Task: estimate the r2SCAN+rVV10 result for triclinic AgVICl6 (P1, no. 1).
Answer: E_VBM − E_VBM(opposite spin) 0.22 eV and spin splitting between the conduction band edges 0.73 eV

Q: What does r2SCAN+rVV10 give for monoclinic GdYBr6 (C2, no. 5)?
A: The E_VBM − E_VBM(opposite spin) is 0.10 eV and the spin splitting between the conduction band edges is 0.54 eV.

Q: What does r2SCAN+U give for monoclinic RbNaNpCl5 (C2/c, no. 15)?
A: The E_VBM − E_VBM(opposite spin) is 2.32 eV and the spin splitting between the conduction band edges is 0.81 eV.

Q: What does r²SCAN give for tetragonal CePaN2Te (I4mm, no. 107)?
A: The E_VBM − E_VBM(opposite spin) is 1.31 eV and the spin splitting between the conduction band edges is 0.10 eV.

Q: What does r²SCAN give for Ba3Gd2IrO9 (P-3m1)?
A: The E_VBM − E_VBM(opposite spin) is 0.07 eV and the spin splitting between the conduction band edges is 3.55 eV.

Task: estimate the r2SCAN+U result for monoclinic Li4FeSi2O7 (Cc, no. 9).
Answer: E_VBM − E_VBM(opposite spin) 1.50 eV and spin splitting between the conduction band edges 0.09 eV

Q: What does r2SCAN+U+rVV10 give for rhombohedral CsMoCl6 (R3m, no. 160)?
A: The E_VBM − E_VBM(opposite spin) is 0.44 eV and the spin splitting between the conduction band edges is 0.70 eV.

Task: estimate the r2SCAN+rVV10 result for trigonal CsCeHgBr6 (P312, no. 149).
Answer: E_VBM − E_VBM(opposite spin) 1.85 eV and spin splitting between the conduction band edges 0.03 eV

Q: What does r2SCAN+U give for Li4Mn3Sb(PO4)4 (P1)?
A: The E_VBM − E_VBM(opposite spin) is 0.88 eV and the spin splitting between the conduction band edges is 1.20 eV.

Q: What does r²SCAN give for La6RhGe2S14 (P1)?
A: The E_VBM − E_VBM(opposite spin) is 0.79 eV and the spin splitting between the conduction band edges is 0.19 eV.

Q: What does r2SCAN+rVV10 give for monoclinic InNpI4 (C2/c, no. 15)?
A: The E_VBM − E_VBM(opposite spin) is 0.22 eV and the spin splitting between the conduction band edges is 0.65 eV.

Task: estimate the r²SCAN result for trigonal GdMg2MnH8 (P-3m1, no. 164).
Answer: E_VBM − E_VBM(opposite spin) 0.10 eV and spin splitting between the conduction band edges 0.55 eV

Task: estimate the r²SCAN result for monoclinic Li3Y2USe6 (C2/m, no. 12).
Answer: E_VBM − E_VBM(opposite spin) 1.87 eV and spin splitting between the conduction band edges 0.19 eV

Task: estimate the r2SCAN+rVV10 result for triclinic C10H10Cl6CoN2 (P-1, no. 2).
Answer: E_VBM − E_VBM(opposite spin) 0.91 eV and spin splitting between the conduction band edges 0.02 eV

Task: estimate the r2SCAN+rVV10 result for triclinic C18H20CuN4O6 (P-1, no. 2).
Answer: E_VBM − E_VBM(opposite spin) 0.56 eV and spin splitting between the conduction band edges 0.69 eV

Q: What does r2SCAN+rVV10 give for triclinic C22H28CuN2O10 (P-1, no. 2)?
A: The E_VBM − E_VBM(opposite spin) is 0.08 eV and the spin splitting between the conduction band edges is 0.63 eV.

Task: estimate the r2SCAN+U+rVV10 result for monoclinic RbSrTiBr6 (Cc, no. 9).
Answer: E_VBM − E_VBM(opposite spin) 1.07 eV and spin splitting between the conduction band edges 0.67 eV

Q: What does r²SCAN give for monoclinic Ba2InF8 (C2/m, no. 12)?
A: The E_VBM − E_VBM(opposite spin) is 0.01 eV and the spin splitting between the conduction band edges is 5.44 eV.

Task: estimate the r2SCAN+U result for Cs3Mg2PuBr9 (P-3m1).
Answer: E_VBM − E_VBM(opposite spin) 3.83 eV and spin splitting between the conduction band edges 0.19 eV

Task: estimate the r2SCAN+U result for MnCrO4 (Cmcm).
Answer: E_VBM − E_VBM(opposite spin) 1.92 eV and spin splitting between the conduction band edges 0.57 eV

Q: What does r2SCAN+U give for monoclinic NaTl2PuCl6 (P21/c, no. 14)?
A: The E_VBM − E_VBM(opposite spin) is 1.27 eV and the spin splitting between the conduction band edges is 1.56 eV.

Task: estimate the r2SCAN+U result for rhombohedral MgTiMo(PO4)3 (R3c, no. 161).
Answer: E_VBM − E_VBM(opposite spin) 1.89 eV and spin splitting between the conduction band edges 0.05 eV

Task: estimate the r2SCAN+U result for K3CoO3 (P63/m).
Answer: E_VBM − E_VBM(opposite spin) 0.61 eV and spin splitting between the conduction band edges 0.10 eV

Task: estimate the r²SCAN result for MgAuF6 (R-3).
Answer: E_VBM − E_VBM(opposite spin) 1.04 eV and spin splitting between the conduction band edges 0.07 eV